According to r²SCAN, monoclinic Y$_{4}$Pd$_{2}$O in P2$_{1}$/m, #11 has a plasma frequency ω$_{p}$ of 2.10 eV, a Fermi velocity v$_{F}$ (rms) of 2.33 ×10⁵ m/s, a ρ$_{0λ}$ product of 28.4 ×10⁻¹⁶ Ω m², a plasma frequency along the direction where it is lowest of 1.69 eV, a maximum plasma frequency of 2.36 eV and a ρλ product along the best axis of 22.5 ×10⁻¹⁶ Ω m². At the r²SCAN level, orthorhombic La$_{3}$CuZn in Cmcm, #63 shows a DOS at the Fermi level of 0.93 per eV per atom.